First-principles data

We ran DFT (r2SCAN) on tetragonal yttrium zinc oxide (Y2ZnO2) (I4/mmm) and found that its rigidity modulus is 34 GPa and its E is 88 GPa.
We ran r²SCAN+rVV10 and r²SCAN on cubic Na3Sb (Fm-3m) and found that its hole Fröhlich parameter α_h is 2.16, its E_b (hole polaron) is 40 meV, its polaron mass for holes is 1.5 m_e and its mean polar LO phonon energy is 18 meV.
When Ba3Ag4Zn4 (Immm) is calculated with DFT (r2SCAN), the average partial charge on barium by Bader partitioning is 1.24 e, the average partial charge on silver by Bader partitioning is -0.66 e and the average partial charge on zinc by Bader partitioning is -0.26 e.
When orthorhombic W3RhAl4 intermetallic (Cmmm) is calculated with DFT (LDA), the mean density of states in a window of roughly ±0.2 eV centred on E_F is 0.481 states/eV per atom.
When V_N⁰ in hexagonal tantalum molybdenum nitride (TaMoN2) (P-6m2) is calculated with DFT (r2SCAN), the change in net magnetic moment per vacancy is 0.00 μ_B.
We ran r²SCAN+rVV10 on monoclinic neodymium samarium bromide (NdSmBr5) (P2_1/m) and found that its hole mass along the b-axis is 2.8 m_e and its hole effective mass at 2 degrees from the crystallographic c direction is 46 m_e.
When orthorhombic Co5Au intermetallic (Cmmm) (using the Pd5Au cell parameters) is calculated with PBEsol+DMFT, the largest paramagnetic-state d-shell local moment at long times is 1.888 μ_B and the largest instantaneous d-shell magnetic moment is 1.975 μ_B.
We ran r²SCAN+rVV10 on a film of TeO2 (100) on Ni (100) (remark: an idealized interface; this method failed its lab check) and found that its inverse areal capacitance of the interface with ions free to relax is -0.7 m²/F and its ΔEOT in the static (relaxed-ion) limit is -0.2 Å.
When Mn5Si3-type Zr5Si3 is calculated with DFT (r2SCAN), the mean Bader atomic volume of zirconium is 16.4 Å3 and the mean Bader atomic volume of silicon is 24.1 Å3.
We ran DFT (r2SCAN) on tetragonal zirconium telluride (Zr5Te4) (I4/m) and found that its ρ_calc is 7.01 g/cm^3, its ΔE vs. competing phases is -20 meV/atom, its E_coh per atom is 5.12 eV atom⁻¹ and its D(E_F) is 0.63 per eV per atom.
We ran DFT (r2SCAN) on the (111) surface of tetragonal Ca3YZn4 intermetallic (P4/mmm) and found that its surface formation energy is 0.90 J/m^2.
When orthorhombic Sc2PdCuGa4 intermetallic (Amm2) is calculated with DFT (r2SCAN) (remark: metallic, and in good metals electrons carry most of the heat), the electronic contribution to the thermal conductivity at 300 K (Wiedemann–Franz law) is 26 W/(m K), the ratio of bulk modulus to shear modulus is 1.74, the v_l is 5.39 km/s, the transverse wave speed c_T is 3.08 km/s, the Debye-averaged speed of sound is 3.42 km/s, the Debye temperature (Θ_D) is 401 K and the minimum lattice thermal conductivity κ_min is 1.0 W/(m K).